{"compound": "RuTa3", "space_group": "P4/mmm, tetragonal", "method": "DFT (r2SCAN)", "C11 [GPa]": 373, "C12 [GPa]": 200, "C13 [GPa]": 170, "C33 [GPa]": 350, "C44 [GPa]": 114, "C66 [GPa]": 105}
{"compound": "C2H8N4O6Zn", "space_group": "P-1, triclinic", "method": "r2SCAN+rVV10", "C11 [GPa]": 69.1, "C12 [GPa]": 22.2, "C13 [GPa]": 33.3, "C22 [GPa]": 23.8, "C23 [GPa]": 29.2, "C33 [GPa]": 58.5}
{"compound": "Sn6AsSe3S2", "space_group": "C2/m, monoclinic", "method": "r2SCAN+rVV10", "C46 [GPa]": 20.6}
{"compound": "(C2H5N4)(NO3)", "space_group": "Cc, monoclinic", "method": "r2SCAN+rVV10", "C44 [GPa]": 12.5, "C55 [GPa]": 9.1, "C66 [GPa]": 10.8, "C15 [GPa]": -6.9, "C25 [GPa]": -1.3, "C35 [GPa]": -2.3}
{"compound": "Zn2Ag8Sc", "space_group": "C2/m, monoclinic", "method": "DFT (r2SCAN)", "C46 [GPa]": 1.3}
{"compound": "ZrCo5P2", "space_group": "Immm", "method": "DFT (r2SCAN)", "C44 [GPa]": 77.1, "C55 [GPa]": 174, "C66 [GPa]": 135}
{"compound": "La4IrPt3", "space_group": "Pmm2", "method": "DFT (r2SCAN)", "C44 [GPa]": 37.0, "C55 [GPa]": 16.1, "C66 [GPa]": 29.4}
{"compound": "FeCa3N3", "space_group": "Cmcm, orthorhombic", "method": "DFT (r2SCAN)", "C44 [GPa]": 53.7, "C55 [GPa]": 35.6, "C66 [GPa]": 37.1}
{"compound": "HgCdTe2", "space_group": "Cm", "method": "r2SCAN+rVV10", "C11 [GPa]": 68.4, "C12 [GPa]": 28.1, "C13 [GPa]": 32.4, "C22 [GPa]": 65.3, "C23 [GPa]": 35.7, "C33 [GPa]": 60.4}
{"compound": "Bi2AuF12", "space_group": "P-1", "method": "r2SCAN+rVV10", "C24 [GPa]": 2.0, "C25 [GPa]": -1.7, "C26 [GPa]": -4.5, "C34 [GPa]": 1.3, "C35 [GPa]": -2.4, "C36 [GPa]": -3.6}
{"compound": "ScYO3", "space_group": "P63cm, hexagonal", "method": "DFT (r2SCAN)", "C11 [GPa]": 250, "C12 [GPa]": 125, "C13 [GPa]": 107, "C33 [GPa]": 280, "C44 [GPa]": 87.4}
{"compound": "IrRu4Co", "space_group": "Amm2, orthorhombic", "method": "DFT (r2SCAN)", "C44 [GPa]": 179, "C55 [GPa]": 132, "C66 [GPa]": 150}
{"compound": "ZrSc4P5", "space_group": "Immm, orthorhombic", "method": "DFT (r2SCAN)", "C11 [GPa]": 207, "C12 [GPa]": 40.4, "C13 [GPa]": 83.7, "C22 [GPa]": 256, "C23 [GPa]": 40.3, "C33 [GPa]": 206}
{"compound": "SrZnVP2O8", "space_group": "P-1, triclinic", "method": "r2SCAN+U", "C44 [GPa]": 56.5, "C55 [GPa]": 43.9, "C66 [GPa]": 48.4, "C14 [GPa]": 16.7, "C15 [GPa]": 17.5, "C16 [GPa]": 7.8}
{"compound": "TiRhPdSe4", "space_group": "Cm, monoclinic", "method": "DFT (r2SCAN)", "C11 [GPa]": 112, "C12 [GPa]": 50.9, "C13 [GPa]": 66.4, "C22 [GPa]": 140, "C23 [GPa]": 69.0, "C33 [GPa]": 136}
{"compound": "Si2Te3S", "space_group": "Cm", "method": "r2SCAN+rVV10", "remark": "elastically unstable", "C11 [GPa]": 24.3, "C12 [GPa]": 6.5, "C13 [GPa]": 0.8, "C22 [GPa]": 77.2, "C23 [GPa]": -1.0, "C33 [GPa]": 19.7}